Simulation summary

Calculations on Ir6CoNi [C2/m] (120° spin-spiral state) with DFT (LDA) yield a magnetization M of 0.0 μ_B/atom.
Calculations on valence-band holes in NiHg4 [Im-3m] with r²SCAN+SOC (remark: The undoped crystal's own electrons and holes change the coefficient by 10 μV/K or more up to 10²¹ per cm³ at 300 K, up to 10²¹ at 600 K and up to 10²¹ at 900 K, and the second set's often at heavier doping and lower temperature too. Those values hang on the overlap, and on giving electrons and holes the same relaxation time) yield a S (900 K, doping 1e+18 cm⁻³) of 5 μV K⁻¹, a S (900 K, doping 1e+19 cm⁻³) of 5 μV K⁻¹, a S (900 K, doping 1e+20 cm⁻³) of 5 μV K⁻¹ and a S (900 K, doping 1e+21 cm⁻³) of 4 μV K⁻¹.
Calculations on Ti2VO4 [Fdd2] with r²SCAN+U yield a highest phonon frequency ω_max of 705 cm⁻¹, a highest longitudinal-optic mode frequency at the Brillouin zone centre of 705 cm⁻¹, a DOS-weighted average phonon frequency ωav of 365 cm⁻¹, an equivalent Debye temperature for the first phonon frequency moment of 701 K, a widest gap in the phonon density of states of 0 cm⁻¹ and an E_ZPE of 67.9 meV/atom.
With DFT-r2SCAN, we obtain for strontium sulfoapatite (Sr10(PO4)6S) (temperature: 300 K) a κL along a in a single 100 nm grain of 0.83 W/(m K), a b-axis κph within one 100 nm crystallite of 0.83 W/(m K) and an intragranular κ_lat along the c axis (grain size 100 nm) of 1.1 W/(m K).
With DFT-r2SCAN, we obtain for the epsilon-AuSn2(010) surface (top layer Sn, then Au) a direction-averaged surface stress (tensile positive) of 0.7 N/m.
Calculations on WMoS4 [Amm2] with r²SCAN+rVV10 yield an E_f of -0.9 eV per atom.
With DFT-HSE06, we obtain for a substitutionally disordered alloy of CdSi(As1−xPx)2 (x = 0.893) [I-42d] an energy gap Eg from the VBM to the CB valley at k ≈ (0.13, 0, 1) of 2.31 eV.
With r²SCAN+rVV10, we obtain for K3Ce2HgS6 [C2/m] a Ce 5d contribution to N(EF) in states per eV per Ce atom of 0.005, a Ce 4f contribution to N(EF) in states per eV per Ce atom of 5.34, a Hg 5d contribution to N(EF) in states per eV per Hg atom of 0.001 and a S 3p contribution to N(EF) in states per eV per S atom of 0.005.
With DFT-HSE06, we obtain for the (101) surface of Ag2CdSiTe4 [I-42m] (ending in half a plane of Cd over Te, from the bulk band edges) a surface ionization potential (IP) of 5.4 eV.
With r²SCAN shifted to the HSE06 gap, we obtain for Cd2PaVO6 [R3] an ordinary refractive index at 589 nm of 2.24 and a real part of the refractive index for E ∥ c at 589 nm of 2.21.
With r²SCAN with HSE06 band edges, we obtain for an O-site vacancy in spinel ZnGa2O4 [Fd-3m] (remark: further charges may be stable) a zero-phonon transition energy for hole capture by the q = 0 defect of 3.01 eV, an E_rel (h⁺ capture at q = 0) of 1.16 eV, an average vibrational quantum for hole capture by a center of charge 0 of 43 meV, a lower limit on the Huang–Rhys factor for hole capture by a center of charge 0 of 27.1, a crossing-point barrier for nonradiative multiphonon hole capture by the center in charge state 0 of 0.73 eV and an emission maximum assuming radiative hole capture by a center of charge 0 of 1.84 eV.
With r²SCAN+rVV10, we obtain for CuScTe2 [C2/m] (temperature: 300 K) a median free path of the heat carriers of 34 nm, a median vg of heat-carrying phonons of 1.9 km/s and a κ-weighted median phonon relaxation time of 15 ps.
Calculations on a Cl-on-O substitution in Bi3O2S3 [I4/mmm] with DFT-HSE06 (remark: further charges may be stable) yield a (+/0) donor level above the valence band of 0.84 eV and a (+/0) donor level below the conduction band of 0.00 eV.
Calculations on a substitutionally disordered alloy of Sc2.25Zr0.75Fe2Si3 [Cmcm] with DFT-r2SCAN yield an average volume per atom of 16 A^3/atom.
With HSE06+SOC, we obtain for electrons in the conduction band of SbTeSe [C2/m] a S (600 K, doping 1e+18 cm⁻³) of -76 μV K⁻¹, a S (600 K, doping 1e+19 cm⁻³) of -217 μV K⁻¹, a S (600 K, doping 1e+20 cm⁻³) of -137 μV K⁻¹ and a S (600 K, doping 1e+21 cm⁻³) of -64 μV K⁻¹.
With DFT-r2SCAN, we obtain for BaAuGa2 [R-3m] an ε1 at 633 nm of -4.1 and an imaginary part of the dielectric function at 633 nm of 8.2.